HSE06 hybrid DFT run on hexagonal Al3RhLa3Ge2 (P-62m, hexagonal) finished: unit cell volume = 201.2 Å³, number of formula units Z = 1
r²SCAN+SOC run on LaAuZn2Ge (I4mm) finished: unit cell volume = 200.9 Å³, number of formula units Z = 2
PET-OMat-S (machine-learned potential) run on Ti3Nb3C4 (P3m1) finished: unit cell volume (Z = 1) = 131.0 Å³
DFT (PBE) run on trigonal GeSi4C5 (P3m1, trigonal) finished: unit cell volume = 108.3 Å³, number of atoms in the cell = 10
HSE06 hybrid DFT run on tetragonal La2SrH8 (I4/mmm, tetragonal) finished: unit cell volume (22 atoms) = 266.0 Å³
DFT-LDA run on tetragonal Pt2W (I4/mmm, tetragonal) finished: unit cell volume = 89.94 Å³, number of atoms in the cell = 6, volume per atom = 14.99 Å³
SevenNet-0 (machine-learned potential) run on rhombohedral GaAu2Sr (R-3m, rhombohedral) finished: unit cell volume (hexagonal axes) = 292.4 Å³, number of formula units Z = 3, volume per atom = 24.36 Å³
LAK run on tetragonal CdLiH2 (P4/mmm, tetragonal) finished: unit cell volume (Z = 1) = 52.15 Å³
r2SCAN meta-GGA run on orthorhombic Al2BeW18Si3 (Pmmm, orthorhombic) finished: unit cell volume = 358.1 Å³, number of atoms in the cell = 24
rev-vdW-DF2 run on orthorhombic ReMo2WS8 (Pmm2, orthorhombic) finished: unit cell volume (12 atoms) = 214.1 Å³
WC run on TiMoN (I41md) finished: unit cell volume (12 atoms) = 142.7 Å³
DFT (PBEsol) run on monoclinic In4SeS3 (Pm, monoclinic) finished: unit cell volume = 189.9 Å³, number of atoms in the cell = 8
r²SCAN+rVV10 run on monoclinic GaS (gallium(II) sulfide) (C2/c, monoclinic) finished: unit cell volume = 1484 Å³, number of atoms in the cell = 64
PBE+D3(BJ) run on SiZr2GeO8 (Pmm2) finished: unit cell volume = 127.5 Å³, number of formula units Z = 1, volume per atom = 10.62 Å³
PET-OMAD-S (machine-learned potential) run on rhombohedral CaBaTe2 (R-3m, rhombohedral) finished: unit cell volume (hexagonal axes) = 435.2 Å³, number of atoms in the cell = 12
r2SCAN meta-GGA run on monoclinic TiMg3O4 (P2/c, monoclinic) finished: unit cell volume (Z = 2) = 153.6 Å³
r²SCAN+D4 run on trigonal Cu3O (P-31m, trigonal) finished: unit cell volume (8 atoms) = 84.64 Å³
Stillinger-Weber (force field) run on trigonal ZnSe (zinc selenide) (P3m1, trigonal) finished: unit cell volume = 364.4 Å³, number of atoms in the cell = 16
EAM (force field) run on face-centered cubic gold finished: unit cell volume (4 atoms) = 67.92 Å³
optB86b-vdW run on monoclinic Bi2Pd8PtNi (C2/m, monoclinic) finished: unit cell volume (24 atoms) = 387.0 Å³
DFT (PBEsol) run on orthorhombic SnLa (Cmcm, orthorhombic) finished: unit cell volume (8 atoms) = 247.5 Å³
r2SCAN meta-GGA run on orthorhombic Al2InIr2NiTi3 (Amm2, orthorhombic) finished: unit cell volume = 275.2 Å³, number of formula units Z = 2
DFT-LDA run on tetragonal Au2SrSe4 (I41/a, tetragonal) finished: unit cell volume (Z = 4) = 677.8 Å³
r2SCAN meta-GGA run on monoclinic InTbGe2O7 (C2, monoclinic) finished: unit cell volume = 295.9 Å³, number of formula units Z = 2, volume per atom = 13.45 Å³